Calculated properties

Compound & Symmetry & Method & Refractive index at long wavelengths & Electronic permittivity & Refractive index at 589 nm & Birefringence at long wavelengths & Birefringence at 589 nm & Onset of direct absorption at 1 per μm [eV] \\
\hline
Cs$_{3}$CuMn$_{2}$Cl$_{9}$ & C2/m & r2SCAN+U+rVV10 shifted to the HSE06 gap & 2.03 & 4.14 & 2.55 & 0.235 & 1.494 & 1.55 \\